Sr9Ni2Pd19 (space group P-3m1) by r2SCAN (remark: the magnetic order is undecided) => total magnetic moment per formula unit 1.98 μB
Ag15AuHg3In5 (space group P-3m1) by r2SCAN => total magnetic moment 0.00 μB/formula unit
Cs3In4Ga4Sn (space group I-4m2) by r2SCAN => total spin moment per formula unit 0.00 μB
Li2CdAl2Te5 (space group C2) by HSEsol => net moment 0.00 μB per formula unit
Co3Au2Al4 (space group I4/mmm) by r2SCAN => total spin moment 1.02 μB/formula unit
Li5Ni2CrO4F4 (space group C2/m) by r²SCAN+U => net moment 0.00 μB/formula unit
Ca4Cu2O7 (space group P21/c) by r²SCAN+U => total spin moment 0.00 μB per formula unit
namansilite (NaMnSi2O6) by r2SCAN => total magnetic moment per formula unit 4.0 μB